Simulation summary

[r²SCAN] InAl3(BO3)4 in R32, #155: root mean square atomic displacement (In, ∥ c, 298 K) = 0.069 Å, rms displacement of In perpendicular to c at 298 K = 0.066 Å, root mean square atomic displacement (Al, ∥ c, 298 K) = 0.059 Å, rms displacement of Al perpendicular to c at 298 K = 0.055 Å, root mean square atomic displacement (B, ∥ c, 298 K) = 0.070 Å, rms displacement of B perpendicular to c at 298 K = 0.057 Å
[GGA-PBEsol] Pd2PtCd2O8 in C2/m, #12: average volume per atom = 13 Å3/atom
[HSE] AlSe2 in C2/m, #12: calculated electronic band gap = 1.7 eV
[r2SCAN+rVV10] C11H11NO5 in P-1, #2: N 2p orbital occupancy per atom = 1.9, band center ε_2p − E_VBM of occupied N states = -7.37 eV
[r2SCAN+rVV10 with HSE06 band edges] P42/nmc ZrO2(100) on C2/c Lu2SiO5(20-1): valence band offset (ZrO2 relative to Lu2SiO5) = -0.201 eV, conduction band offset (ZrO2 relative to Lu2SiO5) = -1.02 eV
[r2SCAN shifted to the HSE06 gap] Na2MgThS4 in P2/m, #10: direct-transition absorption onset at α = 1 × 10⁴ cm⁻¹ = 3.67 eV, calculated optical absorption onset relative to Eg = 0.53 eV, direct-transition absorption onset at α = 10 × 10⁴ cm⁻¹ = 4.17 eV, α_direct at λ = 589 nm = 0.00 per μm, ideal solar cell efficiency η (thickness L = 0.5 μm, direct absorption) = 0.8 %
[r2SCAN+rVV10] Mg3Sn2B4 in P-3m1, #164: mass density = 4.54 g/cm³, energy relative to competing phases = 103 meV/atom, cohesive energy per atom = 4.26 eV per atom, N(EF) = 0.28 per eV per atom
[r²SCAN] HfZn2Al in P4/mmm, #123: magnitude of e²qQ/h at the Zn site = 14.4 MHz, Zn NQR frequency ν_NQR (highest line) = 4.25 MHz, electric field gradient Vzz at Al = 3.21 ×10²¹ V/m², EFG asymmetry parameter η at the Al site = 0.00, magnitude of e²qQ/h at the Al site = 11.4 MHz, Al NQR frequency ν_NQR (highest line) = 3.41 MHz
[MACE-MPA-0 (machine-learned potential)] Ca2AlBiO6 in R3, #146: shear modulus (VRH average) = 53.28 GPa, Young's modulus (Voigt–Reuss–Hill average) = 138.5 GPa, elastic tensor component C11 = 223.9 GPa, elastic tensor component C12 = 108.0 GPa, elastic tensor component C13 = 62.39 GPa, elastic tensor component C33 = 157.2 GPa
[r²SCAN] Y3RhAu in P21/c, #14: ρλ along the worst axis = 48.0 ×10⁻¹⁶ Ω m²
[r²SCAN] HfZr2NiPt2Al3 in Amm2: incompressibility = 164 GPa
[r2SCAN+U] FeTiSiO5 in Cc: magnetic moment per atom = 0.0 μB per atom
[r2SCAN+rVV10] film of Bi2Se3(0001) [R-3m] on TlInTe2(110) [I4/mcm]: work of separation W_sep = 0.246 J m-2, shortest interfacial contact distance = 3.47 Å, interface dipole (ID) = 0.209 eV
[MACE-MPA-0 (machine-learned potential)] NaLiRu2O4 in Fdd2: average volume per atom = 10 Å3/atom
[HSE06 with spin–orbit coupling] Ba2CdAs2 in Cmc21: Seebeck coefficient S of the undoped material at 600 K = -438 μV K⁻¹, Seebeck coefficient S of the undoped material at 900 K = -313 μV K⁻¹
[GGA-PBEsol] SrCaAg2AsP in P-3m1, +3% biaxial strain in the (0001) plane, other dimensions held: E(ε) − E(0) = 23.22 meV/atom, average in-plane stress (tensile positive) = 5.249 GPa
[HSE06+BSE] LiYTi2O6 in R3, #146, using the LiScTi2O6 cell parameters: binding energy Eb of the lowest-energy direct exciton = 0.651 eV, energy of the first bright exciton = 4.370 eV, n(589 nm) with excitonic effects = 2.402
[r2SCAN+rVV10] La6Bi2SbSe3 in C2/m, #12: C46 = -10.9 GPa
[r2SCAN+rVV10] ordered ZnTe0.8Se0.2 in P3m1, #156: E_form = -0.6 eV per atom
[revM06] NiC2N2SeS in Cm, spins parallel: magnetic moment per atom = 0.3 μB per atom
[r2SCAN+rVV10] C6H12N2S2 in P21/c, #14: incompressibility = 15 GPa
[r²SCAN] Li3GdSb2 in P-3m1: band center ε_5p − E_VBM of occupied Sb states = -2.38 eV
[r²SCAN] ScHfPd2 in P4/mmm, #123: real part of the dielectric function at 633 nm = -6.5, imaginary relative permittivity (2nk) at 633 nm = 6.9
[r2SCAN+rVV10] EuMn2O8 in P-3m1, #164: O 2p orbital occupancy per atom = 4.6, EF-referenced center of mass of the occupied O 2p partial DOS = -3.90 eV